formula	space group	method	remark	result
Cd2STe	Cm	GGA-PBEsol	-	cell volume V 468.4 Å³; number of formula units Z 4; volume per atom 29.27 Å³
W2TiC3	Cm	r²SCAN+SOC	-	cell volume V 125.8 Å³; number of formula units Z 2; volume per atom 10.48 Å³
murdochite-type Mg6MnO8	-	HSE06 hybrid DFT	-	cell volume V (Z = 4) 583.8 Å³; volume per atom 9.730 Å³
Ca3SnSe4	P4/mmm	GGA-PBEsol	-	cell volume V 205.4 Å³; number of formula units Z 1
MgZnY4O8	F-43m	DFT-LDA	-	cell volume V (56 atoms) 768.3 Å³
Rb2Na3Br5	C2/m	GGA-PBEsol	-	cell volume V (20 atoms) 638.3 Å³
C2H4BrN3	P21/c	r²SCAN+rVV10	-	cell volume V (Z = 4) 463.2 Å³; volume per atom 11.58 Å³
silver phosphate	I-42m	MACE-MPA-0 (machine-learned potential)	-	cell volume V (16 atoms) 240.8 Å³
clinopyroxene zinc metasilicate	-	r2SCAN meta-GGA	-	cell volume V 444.0 Å³; number of atoms in the cell 40
Sc3Zr3RuBi2	P-62m	r2SCAN meta-GGA	-	cell volume V (9 atoms) 201.9 Å³
SrCuCl4	I4/mcm	SevenNet-l3i5 (machine-learned potential)	not the ground state	cell volume V (24 atoms) 612.6 Å³
ScMoV4	F-43m	WC	-	cell volume V 356.4 Å³; number of atoms in the cell 24; volume per atom 14.85 Å³
molybdenum trioxide	Pm-3m	GGA-PBE	-	cell volume V 55.47 Å³; number of formula units Z 1
4Hb-tantalum disulfide	-	DFT-LDA	-	cell volume V (Z = 4) 211.7 Å³
LaRhP	P63/mmc	SCAN	-	cell volume V (Z = 2) 122.7 Å³
BeCdZnSe3	Imm2	mBEEF	-	cell volume V (12 atoms) 273.3 Å³; volume per atom 22.78 Å³
K2MgGeS4	I-42m	HSE06 hybrid DFT	-	cell volume V 388.9 Å³; number of atoms in the cell 16
HfSn2S6	C2/m	PBE+D3(BJ)	-	cell volume V 403.4 Å³; number of atoms in the cell 18
Pt2GeO6	P42/mnm	r2SCAN meta-GGA	-	cell volume V (Z = 2) 186.3 Å³
Pb6STeSe4	Cm	GGA-PBEsol	-	cell volume V (24 atoms) 685.7 Å³; volume per atom 28.57 Å³
Ga2Te2S3	C2/m	r²SCAN+D3(BJ)	-	cell volume V 361.1 Å³; number of formula units Z 2; volume per atom 25.79 Å³
ZrSe3	P21/m	r²SCAN+rVV10	-	cell volume V 193.1 Å³; number of formula units Z 2
BaCuHg2F8	P-1	r2SCAN meta-GGA	-	cell volume V (Z = 1) 183.7 Å³
TaRhNiMn	I-4m2	r2SCAN meta-GGA	-	cell volume V 111.4 Å³; number of atoms in the cell 8